Calculated properties

According to r²SCAN, the tantalum tungsten sulfide Ta₄WS₈ in P6₃/mmc, #194 has a net magnetic moment of 0.0 μB/atom. According to r²SCAN, the zirconium palladium antimonide Zr₅PdSb₃ in P6₃/mcm, #193 has a plasma frequency of 2.76 eV, a rms Fermi velocity of 3.23 ×10⁵ m/s, a resistivity times mean free path of 23.3 ×10⁻¹⁶ Ω m², a lowest plasma frequency of 1.91 eV, a highest plasma frequency of 3.96 eV and a resistivity times mean free path along best axis of 11.8 ×10⁻¹⁶ Ω m². According to r²SCAN, the silver bismuth palladium oxide Ag₂Bi₂PdO₆ in C2/m, #12 has a volume of 17 Å³/atom. At the r2SCAN+rVV10 level, ZnBeTe2 in P-4m2 (at 600 K) shows a cubic forces at classical thermal displacements percent of harmonic of 26, a four phonon percent of heat carrying phonons scattering of 21 and a tunnelling percent of conductivity of 1.